Calculated properties

Cd3MnTe4 (I-42m), temperature: 300, mass of: Cd, mass: 24.3 by Boltzmann equation in r2SCAN, with Cd's mass set to 24.3 => mean phonon Γ/ω at room temperature (r2SCAN BTE, atomic mass of one species altered) 1.64 %, share of κ_lat due to interband phonon tunnelling at room temperature (r2SCAN, Boltzmann equation, mass substitution on one element) 1.76 %, relative weight of four-phonon processes in the scattering of heat-conducting phonons at room temperature after changing the mass of one atomic species (r2SCAN Boltzmann transport) 26.3 %, phonon mean free path at 50% cumulative lattice thermal conductivity at room temperature (BTE, r2SCAN, one element's mass changed) 221.2 nm